Q: What does DFT-r2SCAN give for tetragonal GdPt2Si2 (P4/nmm, no. 129)?
A: The colour CIELAB (L*) is 73, the colour CIELAB (a*) is 1, the colour CIELAB (b*) is 9 and the colour CIELAB (C*) is 9.